Computed values

According to evGW0@r2SCAN, C34H44 in P-1 (external pressure of 3 GPa) has a calculated smallest valence-to-conduction band gap at the same k-point of 3.050 eV.

At the r2SCAN+SOC level, Ba2CaTeO6 in Fm-3m shows a calculated smallest valence-to-conduction band gap at the same k-point of 4.312 eV.

According to HSE06, ScCdAlO4 in R3m has a calculated smallest valence-to-conduction band gap at the same k-point of 3.748 eV.

At the GW (G0W0@HSE06) level, ScGaN2 in R-3m (uniaxial strain ∥ [11-20]: +2.4%, transverse dimensions constant) shows a calculated smallest valence-to-conduction band gap at the same k-point of 4.076 eV.

At the HSE06 level, BaCaNH in P6_3mc shows a calculated smallest valence-to-conduction band gap at the same k-point of 2.804 eV and a directionally averaged hole effective mass (harmonic mean) of 1.753 mₑ.

At the HSE06 level, La2Mn2O3Te2 in I4/mmm (-2.4% biaxial strain in the (100) plane) shows a calculated smallest valence-to-conduction band gap at the same k-point of 2.177 eV, a strain energy of 9.656 meV/atom and an average in-plane stress (tensile positive) of -3.298 GPa.

In experiments on SiC (3C, F-43m), the smallest direct gap is 6.0 eV (298 K). At the HSE06 level, 27R-carborundum shows a calculated smallest valence-to-conduction band gap at the same k-point of 4.238 eV.

At the HSE06+D3(BJ) level, C3H6O in P2_1/c shows a calculated smallest valence-to-conduction band gap at the same k-point of 5.316 eV and a directionally averaged hole effective mass (harmonic mean) of 6.038 mₑ.